Calculated properties

CaAg6F12 [P1] was studied in DFT-r2SCAN, where its formation energy relative to the convex hull equals 44 meV per atom, its cohesive energy equals 3.29 eV per atom and its mass density equals 5.28 g cm⁻³.
Within r2SCAN+rVV10, ZrS2Br2 [P-1] is found to have a formation energy relative to the convex hull of 0.0 meV per atom, a cohesive energy of 4.39 eV per atom and a mass density of 3.98 g cm⁻³.